| formula | method | remark | log10 of the doping limit per cm³ |
|---|---|---|---|
| solid solution of 50 mol% WSe<sub>2</sub> in WS<sub>2</sub>, Nb-doped at a level of 10^19.8 cm⁻³, after growth at 900 °C with anion share 0.7 | VASP (PBEsol with hybrid band edges) | in holes, at the solubility limit | 20.48 |